Simulation summary

At the r2SCAN level, orthorhombic Al1 Ru1 W1 (space group #63) shows a reflectivity at 450 nm of 53 %, a reflectivity at 550 nm of 52 %, a reflectivity at 633 nm of 47 % and a reflectivity at 650 nm of 47 %. According to r2SCAN, orthorhombic Ga3 La2 Pd1 (space group #69) has a reflectivity at 450 nm of 42 %, a reflectivity at 550 nm of 43 %, a reflectivity at 633 nm of 46 % and a reflectivity at 650 nm of 46 %. At the r2SCAN level, Au4InP10 (space group R3m) shows a reflectivity at 450 nm of 43 %, a reflectivity at 550 nm of 41 %, a reflectivity at 633 nm of 38 % and a reflectivity at 650 nm of 38 %. According to r2SCAN, hexagonal MnNiGe (space group P63/mmc) has a reflectivity at 450 nm of 50 %, a reflectivity at 550 nm of 54 %, a reflectivity at 633 nm of 56 % and a reflectivity at 650 nm of 55 %. At the r2SCAN+rVV10 level, orthorhombic As1 Ge3 Te4 (space group #44) shows a reflectivity at 450 nm of 79 %, a reflectivity at 550 nm of 79 %, a reflectivity at 633 nm of 77 % and a reflectivity at 650 nm of 77 %. At the r2SCAN level, orthorhombic Al6 Sc1 Zr5 (space group #71) shows a reflectivity at 450 nm of 48 %, a reflectivity at 550 nm of 49 %, a reflectivity at 633 nm of 51 % and a reflectivity at 650 nm of 51 %. According to r2SCAN, tetragonal Pd1 Zr5 (space group #123) has a reflectivity at 450 nm of 54 %, a reflectivity at 550 nm of 59 %, a reflectivity at 633 nm of 62 % and a reflectivity at 650 nm of 63 %. At the r2SCAN level, monoclinic Ga1 Mg2 Pd2 (space group #15) shows a reflectivity at 450 nm of 58 %, a reflectivity at 550 nm of 66 %, a reflectivity at 633 nm of 68 % and a reflectivity at 650 nm of 67 %. At the r2SCAN level, cubic Hf1 Mg1 Pt2 (space group #225) shows a reflectivity at 450 nm of 28 %, a reflectivity at 550 nm of 49 %, a reflectivity at 633 nm of 75 % and a reflectivity at 650 nm of 77 %. According to r2SCAN, orthorhombic La2 Pd1 Sn6 (space group #38) has a reflectivity at 450 nm of 52 %, a reflectivity at 550 nm of 55 %, a reflectivity at 633 nm of 58 % and a reflectivity at 650 nm of 59 %. At the r2SCAN level, CoRh4CuGa2 (space group P4/mmm) shows a reflectivity at 450 nm of 55 %, a reflectivity at 550 nm of 58 %, a reflectivity at 633 nm of 59 % and a reflectivity at 650 nm of 59 %. According to r2SCAN, Zn4GaAl5 (space group C2/m) has a reflectivity at 450 nm of 92 %, a reflectivity at 550 nm of 92 %, a reflectivity at 633 nm of 91 % and a reflectivity at 650 nm of 91 %. At the r2SCAN level, tetragonal Ag1 Al3 Cu4 La2 (space group #115) shows a reflectivity at 450 nm of 52 %, a reflectivity at 550 nm of 55 %, a reflectivity at 633 nm of 61 % and a reflectivity at 650 nm of 62 %. According to r2SCAN, BaNi2Zn9 (space group I41/amd) has a reflectivity at 450 nm of 60 %, a reflectivity at 550 nm of 61 %, a reflectivity at 633 nm of 60 % and a reflectivity at 650 nm of 60 %. At the r2SCAN level, tetragonal chromium nitride (space group #109) shows a reflectivity at 450 nm of 47 %, a reflectivity at 550 nm of 50 %, a reflectivity at 633 nm of 49 % and a reflectivity at 650 nm of 49 %. According to r2SCAN, orthorhombic Ag1 Al14 Ga1 (space group #38) has a reflectivity at 450 nm of 91 %, a reflectivity at 550 nm of 90 %, a reflectivity at 633 nm of 90 % and a reflectivity at 650 nm of 90 %. At the r2SCAN+rVV10 level, rhombohedral Br1 N2 Sr4 (space group #166) shows a reflectivity at 450 nm of 24 %, a reflectivity at 550 nm of 20 %, a reflectivity at 633 nm of 17 % and a reflectivity at 650 nm of 17 %. According to r2SCAN, tetragonal Hf2 Pt1 V1 (space group #123) has a reflectivity at 450 nm of 45 %, a reflectivity at 550 nm of 53 %, a reflectivity at 633 nm of 53 % and a reflectivity at 650 nm of 54 %. At the r2SCAN level, rhombohedral B2 C1 Th1 (space group #166) shows a reflectivity at 450 nm of 45 %, a reflectivity at 550 nm of 48 %, a reflectivity at 633 nm of 48 % and a reflectivity at 650 nm of 47 %. According to r2SCAN+rVV10, rhombohedral In2 Sc1 Se4 (space group #166) has a reflectivity at 450 nm of 27 %, a reflectivity at 550 nm of 18 %, a reflectivity at 633 nm of 17 % and a reflectivity at 650 nm of 18 %. At the r2SCAN level, hexagonal Pb3 Th5 (space group #193) shows a reflectivity at 450 nm of 53 %, a reflectivity at 550 nm of 56 %, a reflectivity at 633 nm of 56 % and a reflectivity at 650 nm of 56 %. At the r2SCAN level, Pd5Pt4Si4 (space group I4/m) shows a reflectivity at 450 nm of 49 %, a reflectivity at 550 nm of 55 %, a reflectivity at 633 nm of 56 % and a reflectivity at 650 nm of 57 %. At the r2SCAN level, tetragonal Cu4 P3 Sr1 (space group #123) shows a reflectivity at 450 nm of 43 %, a reflectivity at 550 nm of 34 %, a reflectivity at 633 nm of 30 % and a reflectivity at 650 nm of 30 %. At the r2SCAN level, tetragonal Ga1 In2 Mg1 (space group #123) shows a reflectivity at 450 nm of 88 %, a reflectivity at 550 nm of 89 %, a reflectivity at 633 nm of 87 % and a reflectivity at 650 nm of 87 %.